Zr₂IrGa₂ (space group P4/mbm) by r2SCAN → main component Vzz of the EFG tensor at Zr -5.61 ×10²¹ V/m², η of the EFG at Zr 0.53, unsigned quadrupole coupling constant (QCC) of Zr 23.9 MHz, Zr NQR frequency ν_NQR (highest line) 6.83 MHz, main component Vzz of the EFG tensor at Ga 2.38 ×10²¹ V/m², η of the EFG at Ga 0.08
GaAl₇O₁₂ (space group R3̄), substitutional Si on the Ga site, optimal growth conditions for forming the defect by r2SCAN with HSE06 band edges → formation energy at the VBM for charge state +1 -2.90 eV, formation energy at the VBM for charge state -1 10.30 eV
Ca₄PtAu (space group C2/c) by r2SCAN → bare Drude plasma energy 2.99 eV, lowest of the three principal unscreened plasma energies 2.53 eV, lowest plasmon energy 9.24 eV, −ε1/ε2 at 633 nm 1.0, solar absorptance of an opaque sample 34 %, luminous transmittance of a 10 nm thick film 47 %
huntite-type PrFe₃(BO₃)₄ by r2SCAN+U → mean atomic volume 10.2 Å³/atom